Calculated properties

compound, symmetry, theory, result
Ca3CmTi4O12, Pm, r2SCAN+U, partial DOS of Ca 3d states at EF per eV and Ca atom 0.012; N_6d(EF) of curium in states/(eV·Cm atom) 0.016; N_5f(EF) of curium in states/(eV·Cm atom) 0.073; partial DOS of Ti 3d states at EF per eV and Ti atom 0.64; partial DOS of O 2p states at EF per eV and O atom 0.021
(O2)Bi2F7, C2/m, r2SCAN+rVV10, partial DOS of Bi 6s states at EF per eV and Bi atom 0.27; partial DOS of Bi 6p states at EF per eV and Bi atom 0.012; partial DOS of O 2p states at EF per eV and O atom 1.63; partial DOS of F 2p states at EF per eV and F atom 0.18
Cr3C2, R-3c, r2SCAN, partial DOS of Cr 3d states at EF per eV and Cr atom 0.87; partial DOS of C 2p states at EF per eV and C atom 0.084
Co3IrSe8, C2/m, r2SCAN+rVV10, partial DOS of Co 3d states at EF per eV and Co atom 0.64; partial DOS of Ir 5d states at EF per eV and Ir atom 0.83; partial DOS of Se 4p states at EF per eV and Se atom 0.60
Sr2Pd3Ag, P63/mmc, r2SCAN, partial DOS of Sr 4d states at EF per eV and Sr atom 0.33; partial DOS of Pd 4d states at EF per eV and Pd atom 0.19; partial DOS of Ag 4d states at EF per eV and Ag atom 0.052
Ba2PtAgZn, P21/m, r2SCAN, partial DOS of Ba 5d states at EF per eV and Ba atom 0.80; partial DOS of Pt 5d states at EF per eV and Pt atom 0.20; partial DOS of Ag 4d states at EF per eV and Ag atom 0.035; partial DOS of Zn 3d states at EF per eV and Zn atom 0.006
NiCu9Au2, P-1, r2SCAN, partial DOS of Ni 3d states at EF per eV and Ni atom 0.64; partial DOS of Cu 3d states at EF per eV and Cu atom 0.089; partial DOS of Au 5d states at EF per eV and Au atom 0.070
Sc4In3Ga, P4/mmm, r2SCAN, partial DOS of Sc 3d states at EF per eV and Sc atom 0.82; partial DOS of In 5s states at EF per eV and In atom 0.019; partial DOS of In 5p states at EF per eV and In atom 0.19; partial DOS of Ga 4s states at EF per eV and Ga atom 0.032; partial DOS of Ga 4p states at EF per eV and Ga atom 0.18